Formula & Symmetry & Functional & Result \\
\hline
Na2YbGeO4 & I-42m & DFT (r2SCAN) & one-dimensional rms displacement of Na atoms at 0 K 0.063 Å; one-dimensional rms displacement of Yb atoms at 0 K 0.036 Å; one-dimensional rms displacement of Ge atoms at 0 K 0.037 Å; one-dimensional rms displacement of O atoms at 0 K 0.060 Å \\
hexagonal Ca3Mn(SO4)2(OH)6·3H2O & P6_3/mmc, hexagonal & r2SCAN+U & one-dimensional rms displacement of Ca atoms at 0 K 0.050 Å; one-dimensional rms displacement of Mn atoms at 0 K 0.038 Å; one-dimensional rms displacement of H atoms at 0 K 0.141 Å; one-dimensional rms displacement of S atoms at 0 K 0.043 Å; one-dimensional rms displacement of O atoms at 0 K 0.066 Å \\
monoclinic BaSiO3 & C2/c, monoclinic & DFT (r2SCAN) & one-dimensional rms displacement of Ba atoms at 0 K 0.037 Å; one-dimensional rms displacement of Si atoms at 0 K 0.043 Å; one-dimensional rms displacement of O atoms at 0 K 0.060 Å \\
Ta3Al2C & P4132 & DFT (r2SCAN) & one-dimensional rms displacement of Ta atoms at 0 K 0.027 Å; one-dimensional rms displacement of Al atoms at 0 K 0.047 Å; one-dimensional rms displacement of C atoms at 0 K 0.050 Å \\
orthorhombic Al2BeO4 & Pnma, orthorhombic & DFT (r2SCAN) & one-dimensional rms displacement of Be atoms at 0 K 0.056 Å; one-dimensional rms displacement of Al atoms at 0 K 0.041 Å; one-dimensional rms displacement of O atoms at 0 K 0.047 Å \\
BiPdTe & P213 & r2SCAN+rVV10 & one-dimensional rms displacement of Bi atoms at 0 K 0.034 Å; one-dimensional rms displacement of Pd atoms at 0 K 0.038 Å; one-dimensional rms displacement of Te atoms at 0 K 0.037 Å \\
wurtzite CuI & - & r2SCAN+rVV10 & one-dimensional rms displacement of Cu atoms at 0 K 0.057 Å; one-dimensional rms displacement of I atoms at 0 K 0.042 Å \\
Zr3V3C & Fd-3m & DFT (r2SCAN) & one-dimensional rms displacement of Zr atoms at 0 K 0.036 Å; one-dimensional rms displacement of V atoms at 0 K 0.047 Å; one-dimensional rms displacement of C atoms at 0 K 0.056 Å \\
monoclinic Ga2NiGeO6 & C2/c, monoclinic & r2SCAN+U & one-dimensional rms displacement of Ni atoms at 0 K 0.038 Å; one-dimensional rms displacement of Ga atoms at 0 K 0.036 Å; one-dimensional rms displacement of Ge atoms at 0 K 0.033 Å; one-dimensional rms displacement of O atoms at 0 K 0.052 Å \\
trigonal MnBiSbO6 & P-31c, trigonal & r2SCAN+U & one-dimensional rms displacement of Bi atoms at 0 K 0.032 Å; one-dimensional rms displacement of Mn atoms at 0 K 0.035 Å; one-dimensional rms displacement of Sb atoms at 0 K 0.030 Å; one-dimensional rms displacement of O atoms at 0 K 0.055 Å \\
orthorhombic AlInO3 & Pnma, orthorhombic & DFT (r2SCAN) & one-dimensional rms displacement of In atoms at 0 K 0.033 Å; one-dimensional rms displacement of Al atoms at 0 K 0.042 Å; one-dimensional rms displacement of O atoms at 0 K 0.051 Å \\
monoclinic K3NpO6 & P2_1/c, monoclinic & DFT (r2SCAN) & one-dimensional rms displacement of K atoms at 0 K 0.063 Å; one-dimensional rms displacement of Np atoms at 0 K 0.031 Å; one-dimensional rms displacement of O atoms at 0 K 0.067 Å \\
rhombohedral Pb3Na6P4S16 & R3m, rhombohedral & DFT (r2SCAN) & one-dimensional rms displacement of Na atoms at 0 K 0.085 Å; one-dimensional rms displacement of Pb atoms at 0 K 0.043 Å; one-dimensional rms displacement of P atoms at 0 K 0.050 Å; one-dimensional rms displacement of S atoms at 0 K 0.060 Å \\
rhombohedral GaCuF6 & R-3, rhombohedral & DFT (r2SCAN) & one-dimensional rms displacement of Cu atoms at 0 K 0.036 Å; one-dimensional rms displacement of Ga atoms at 0 K 0.037 Å; one-dimensional rms displacement of F atoms at 0 K 0.059 Å \\
orthorhombic SnAlCuS4 & Imma, orthorhombic & DFT (r2SCAN) & one-dimensional rms displacement of Cu atoms at 0 K 0.050 Å; one-dimensional rms displacement of Al atoms at 0 K 0.053 Å; one-dimensional rms displacement of Sn atoms at 0 K 0.036 Å; one-dimensional rms displacement of S atoms at 0 K 0.048 Å \\
rhombohedral IrLa6O12 & R-3, rhombohedral & DFT (r2SCAN) & one-dimensional rms displacement of La atoms at 0 K 0.033 Å; one-dimensional rms displacement of Ir atoms at 0 K 0.027 Å; one-dimensional rms displacement of O atoms at 0 K 0.059 Å \\
cubic TiZrBa2O6 & Fm-3m, cubic & DFT (r2SCAN) & one-dimensional rms displacement of Ba atoms at 0 K 0.035 Å; one-dimensional rms displacement of Zr atoms at 0 K 0.032 Å; one-dimensional rms displacement of Ti atoms at 0 K 0.039 Å; one-dimensional rms displacement of O atoms at 0 K 0.059 Å \\
rhombohedral MnBa2B6O12 & R-3, rhombohedral & r2SCAN+U & one-dimensional rms displacement of Ba atoms at 0 K 0.038 Å; one-dimensional rms displacement of Mn atoms at 0 K 0.045 Å; one-dimensional rms displacement of B atoms at 0 K 0.055 Å; one-dimensional rms displacement of O atoms at 0 K 0.062 Å \\
rhombohedral MgS & R3m, rhombohedral & DFT (r2SCAN) & one-dimensional rms displacement of Mg atoms at 0 K 0.060 Å; one-dimensional rms displacement of S atoms at 0 K 0.054 Å \\
triclinic CaGe2O5 & P-1, triclinic & DFT (r2SCAN) & one-dimensional rms displacement of Ca atoms at 0 K 0.048 Å; one-dimensional rms displacement of Ge atoms at 0 K 0.033 Å; one-dimensional rms displacement of O atoms at 0 K 0.054 Å \\
monoclinic IrPTe & P2_1/c, monoclinic & DFT (r2SCAN) & one-dimensional rms displacement of Ir atoms at 0 K 0.026 Å; one-dimensional rms displacement of P atoms at 0 K 0.041 Å; one-dimensional rms displacement of Te atoms at 0 K 0.030 Å \\
YRh2B2C & I4/mmm & DFT (r2SCAN) & one-dimensional rms displacement of Y atoms at 0 K 0.042 Å; one-dimensional rms displacement of Rh atoms at 0 K 0.033 Å; one-dimensional rms displacement of B atoms at 0 K 0.059 Å; one-dimensional rms displacement of C atoms at 0 K 0.059 Å \\
rhombohedral AlFe3C & R-3m, rhombohedral & DFT (r2SCAN) & one-dimensional rms displacement of Fe atoms at 0 K 0.041 Å; one-dimensional rms displacement of Al atoms at 0 K 0.053 Å; one-dimensional rms displacement of C atoms at 0 K 0.049 Å \\
cubic NiAsSe & P2_13, cubic & DFT (r2SCAN) & one-dimensional rms displacement of Ni atoms at 0 K 0.041 Å; one-dimensional rms displacement of As atoms at 0 K 0.039 Å; one-dimensional rms displacement of Se atoms at 0 K 0.038 Å \\
Bi2WO6 & Pca21 & DFT (r2SCAN) & one-dimensional rms displacement of Bi atoms at 0 K 0.032 Å; one-dimensional rms displacement of W atoms at 0 K 0.027 Å; one-dimensional rms displacement of O atoms at 0 K 0.059 Å \\
galenobismutite (Bi2PbS4) & - & r2SCAN+rVV10 & one-dimensional rms displacement of Pb atoms at 0 K 0.042 Å; one-dimensional rms displacement of Bi atoms at 0 K 0.038 Å; one-dimensional rms displacement of S atoms at 0 K 0.056 Å \\
tetragonal Ta2TiO6 & P4_2/mnm, tetragonal & r2SCAN+U & one-dimensional rms displacement of Ti atoms at 0 K 0.040 Å; one-dimensional rms displacement of Ta atoms at 0 K 0.029 Å; one-dimensional rms displacement of O atoms at 0 K 0.055 Å \\
Ag3TaTe2Se2 & Cmm2 & r2SCAN+rVV10 & one-dimensional rms displacement of Ag atoms at 0 K 0.051 Å; one-dimensional rms displacement of Ta atoms at 0 K 0.033 Å; one-dimensional rms displacement of Te atoms at 0 K 0.043 Å; one-dimensional rms displacement of Se atoms at 0 K 0.046 Å \\
SrCa2Se3 & P-3m1 & r2SCAN+rVV10 & one-dimensional rms displacement of Sr atoms at 0 K 0.042 Å; one-dimensional rms displacement of Ca atoms at 0 K 0.052 Å; one-dimensional rms displacement of Se atoms at 0 K 0.043 Å \\
tetragonal MoGd2O6 & I4_1/acd, tetragonal & DFT (r2SCAN) & one-dimensional rms displacement of Gd atoms at 0 K 0.031 Å; one-dimensional rms displacement of Mo atoms at 0 K 0.038 Å; one-dimensional rms displacement of O atoms at 0 K 0.059 Å \\
orthorhombic V2O3F & Imma, orthorhombic & r2SCAN+U & one-dimensional rms displacement of V atoms at 0 K 0.037 Å; one-dimensional rms displacement of O atoms at 0 K 0.054 Å; one-dimensional rms displacement of F atoms at 0 K 0.057 Å \\
Ni8Ir & I4/mmm & DFT (r2SCAN) & one-dimensional rms displacement of Ni atoms at 0 K 0.039 Å; one-dimensional rms displacement of Ir atoms at 0 K 0.027 Å \\